crystal  symmetry  case  theory  result
Sr2IrRuFe2Si4  C222  -  MACE-MPA-0 (machine-learned potential)  lowest optical phonon frequency at Γ (imaginary shown as negative) 99.23 cm-1
CuPt-ordered GaAlAs2  R3m  -  r²SCAN+rVV10  calculated density 4.53 g/cm³; E_hull (compound itself excluded from the hull) 3 meV atom⁻¹; cohesive energy 3.74 eV atom⁻¹
RhTi2S4  C2/m  -  DFT (r2SCAN)  V/N 16.5 A^3/atom
MgIn4Sn4  I4/mmm  -  DFT (r2SCAN)  per-atom electron population of the occupied Sn(5p) states 2.5; mean energy of the filled tin 5p states measured from the Fermi level -3.08 eV
TiRhZn6  P-6m2  -  DFT (r2SCAN)  bare intraband plasma frequency ħω_p 2.46 eV; smallest principal Drude plasma energy ħω_p 2.40 eV; lowest plasmon excitation energy 14.61 eV; opaque-surface solar absorptance α_sol 47 %; daylight transmission at 10 nm thickness 23 %; hyperbolic spectral bandwidth Δ(ħω) 0.00 eV
Sr2MnSnO6  Fm-3m  -  r²SCAN+U  Curie–Weiss temperature -61 K
Heusler HfNi2Ga  -  (110) facet, 8.5 Å thick  hybrid DFT (HSE06)  average DOS within approximately ±0.2 eV of the Fermi level 0.312 states/eV per atom
V2FeRh  Pmma  -  DFT (r2SCAN)  unscreened plasma frequency 2.75 eV; √⟨v_F²⟩ 2.16 ×10⁵ m/s; interconnect figure of merit ρλ 15.6 ×10⁻¹⁶ Ω m²; lowest plasma frequency ωp 1.03 eV; highest plasma frequency ωp in any direction 3.43 eV; resistivity × MFP along the best axis 10.3 ×10⁻¹⁶ Ω m²